Computed values

DFT-r2SCAN run on triclinic Ag2Al3 (P-1) finished: silver 4d occupation number per atom = 9.7, Ag 4d-band center vs. EF (occupied states) = -5.86 eV, aluminum 3p occupation number per atom = 2.3, Al 3p-band center vs. EF (occupied states) = -4.31 eV
r²SCAN+rVV10 run on Rb2BaSnSe4 (I-42m) finished: rubidium 4p occupation number per atom = 6.0, barycentre of the filled part of the Rb 4p band referenced to the valence band edge Ev = -10.11 eV, barium 5p occupation number per atom = 6.0, barycentre of the filled part of the Ba 5p band referenced to the valence band edge Ev = -12.40 eV, tin 5s occupation number per atom = 1.3, barycentre of the filled part of the Sn 5s band referenced to the valence band edge Ev = -7.11 eV